Calculated properties

crystal	space group	theory	remark	result
HfO2	P42/nmc	SevenNet-l3i5 (machine-learned potential)	-	cell volume (Z = 2) 67.51 Å³; volume per atom 11.25 Å³
LaCu₂Sb₂O₄S₂	I4/mmm	r²SCAN+rVV10	-	cell volume 346.5 Å³; number of formula units Z 2
RuRh₂In₃	P4/mmm	MACE-MPA-0 (machine-learned potential)	-	cell volume (Z = 1) 101.8 Å³
In₄Bi	P3̄m1	GGA-PBEsol	-	cell volume 133.5 Å³; number of atoms in the cell 5
zinc-blende GaBi	-	GGA-PBE	-	cell volume 267.8 Å³; number of atoms in the cell 8
MnAl	Pm3̄m	GGA-PBEsol	-	cell volume (2 atoms) 24.72 Å³
CaY2F8	C2/m	SCAN+rVV10	doubtful: it relaxed to a cell whose proportions differ from the given one's by over 8%	cell volume 326.5 Å³; number of formula units Z 2
TiSF₂	P4/mmm	WC	-	cell volume 69.64 Å³; number of formula units Z 1; volume per atom 17.41 Å³
FeNiSi	Pnma	r²SCAN	-	cell volume (Z = 4) 133.3 Å³
Ba2SnSbO6	Fm-3m	MACE-MPA-0 (machine-learned potential)	-	cell volume 608.8 Å³; number of atoms in the cell 40; volume per atom 15.22 Å³
LiSi₂	I4/mcm	GGA-PBEsol	-	cell volume (Z = 4) 163.8 Å³; volume per atom 13.65 Å³
Zn2SnSiO6	R3	CHGNet 0.3.0+D3(BJ) (machine-learned potential)	-	cell volume (hexagonal axes) 301.2 Å³; number of formula units Z 3
Cs₄Cd₃F₁₀	I4/mmm	r²SCAN	-	cell volume (Z = 2) 654.2 Å³
Na3LuSi2O7	P63/m	r²SCAN	-	cell volume (Z = 6) 1033 Å³
Ba2ZrRuO6	C2/m	LDA	doubtful	cell volume 269.5 Å³; number of formula units Z 2; volume per atom 13.48 Å³
Al₂InSe₂S₂	Cm	r²SCAN	-	cell volume 288.9 Å³; number of atoms in the cell 14